ScMgPd (Cmcm) by DFT (r2SCAN) => bulk modulus B 88 GPa